DFT results

With PET-OMat-S (machine-learned potential), we obtain for GaIn2N4Y (Pmm2, no. 25) a cell volume (8 atoms) of 102.5 Å³.
With HSE, we obtain for Cu2MgTa (Pmmm, no. 47) a cell volume (4 atoms) of 60.62 Å³.
With r²SCAN+rVV10, we obtain for MnTa4C2S4 (P2/m) a cell volume (11 atoms) of 167.0 Å³.
With HSE, we obtain for AgPtZr (I4mm, no. 107) a cell volume (Z = 2) of 108.3 Å³.